Simulation summary

TiSn3TeSe7 in Cm, No. 8; rev-vdW-DF2; unit cell volume (Z = 2) 620.7 Å³
Cd4S3Se in I4/mmm, No. 139; PET-MAD-S 1.6 (machine-learned potential); cell volume (16 atoms) 334.0 Å³
Cu3Ir in P4/nmm, No. 129; r²SCAN; volume of the conventional unit cell 98.00 Å³; number of formula units Z 2
Ca2P2Se6 in P2_1/c, No. 14; r²SCAN; conventional cell volume (Z = 2) 506.4 Å³
C18H10Cl2O2S2 in P-1, No. 2; r2SCAN+D4; conventional cell volume (34 atoms) 376.9 Å³
GaInTe2 in P-6m2, No. 187; PET-OMat-S+D3(BJ) (machine-learned potential); unit cell volume (8 atoms) 259.0 Å³; volume per atom 32.38 Å³
WC-type NbN; GGA-PBE; unit cell volume (Z = 1) 21.85 Å³
Cs3AsO4 in I-42m, No. 121; GGA-PBE; cell volume 407.7 Å³; number of atoms in the cell 16; volume per atom 25.48 Å³